Calculations on conduction electrons in P4Si2Sr3 in No. 15 with HSE06 + SOC yield a highest power factor over relaxation time (600 K) of 25 ×10¹⁰ W/(m K² s) and a highest power factor over relaxation time (900 K) of 41 ×10¹⁰ W/(m K² s).
With r²SCAN, we obtain for C3Ta2Ti2 in No. 12 a resistivity times mean free path along worst axis of 29.6 ×10⁻¹⁶ Ω m².
Calculations on Pt3W in No. 59 with r²SCAN yield an electrons per atom (filled shells, W 5d) of 4.8, a band centre from the Fermi level (filled shells, W 5d) of -3.73 eV, an electrons per atom (filled shells, Pt 5d) of 8.9 and a band centre from the Fermi level (filled shells, Pt 5d) of -4.17 eV.
With PBEsol+DMFT, we obtain for BiMn2Na3O6 in No. 12 (at 10 GPa) a largest lasting moment of a d shell in the paramagnet of 3.888 μB and a largest instantaneous moment of a d shell of 3.961 μB.